compound; symmetry; case; method; remark; ΔE for site exchange of a nearby atom pair [eV]
rhombohedral LaRh3; No. 166; pair of La_Rh and Rh_La antisite defects, charge: 0; r2SCAN; -; 2.26
orthorhombic Si5V6; No. 72; Si–V exchange defect, charge: 0; r2SCAN; -; 2.97
orthorhombic Ba4Ir3O10; No. 64; pair of Ba_Ir and Ir_Ba antisite defects, charge: 0; r2SCAN; ends as another defect, in which an exchanged atom lies far from the site that it was given; 5.52